1. rubidium potassium niobium oxide RbK2Nb3O9 (P3m1, no. 156): SevenNet-0+D3(BJ) (machine-learned potential) volume of the conventional unit cell 202.8 Å³, number of formula units Z 1, volume per atom 13.52 Å³
2. SiHClF6 (P1, no. 1): r²SCAN+D4 volume of the conventional unit cell (9 atoms) 148.2 Å³, volume per atom 16.47 Å³
3. Ba6Sr5Ca intermetallic (C2/m, no. 12): PET-OMat-S (machine-learned potential) volume of the conventional unit cell (24 atoms) 1398 Å³, volume per atom 58.24 Å³
4. L12 Fe3Pt (Pm-3m, no. 221): PET-OMat-S (machine-learned potential) volume of the conventional unit cell (4 atoms) 52.23 Å³, volume per atom 13.06 Å³
5. KMg2ScSe2S2 (P-3m1, no. 164): DFT-r2SCAN volume of the conventional unit cell 195.0 Å³, number of atoms in the cell 8
6. KNaWO2F4 (P4/nmm, no. 129): DFT-r2SCAN volume of the conventional unit cell (18 atoms) 295.2 Å³
7. NbRu2Al (Fm-3m): DFT-r2SCAN volume of the conventional unit cell 235.1 Å³, number of atoms in the cell 16
8. HfPd2Al intermetallic (P63/mmc, no. 194): PET-OMAD-S (machine-learned potential) volume of the conventional unit cell 132.4 Å³, number of atoms in the cell 8, volume per atom 16.54 Å³
9. TiSi2O6 (C2/c, no. 15): rigid-ion Morse (force field) volume of the conventional unit cell 415.0 Å³, number of formula units Z 4, volume per atom 11.53 Å³
10. TiAl2 intermetallic (Cmmm, no. 65): PET-MAD-S 1.6 (machine-learned potential) volume of the conventional unit cell 188.5 Å³, number of atoms in the cell 12, volume per atom 15.71 Å³
11. barium hafnium tin oxide Ba4HfSn3O12 (Im-3m, no. 229): DFT-PBE volume of the conventional unit cell (Z = 2) 588.3 Å³, volume per atom 14.71 Å³
12. Sc2InAl2GaN6 (Pm, no. 6): SevenNet-l3i5 (machine-learned potential) volume of the conventional unit cell (Z = 1) 125.9 Å³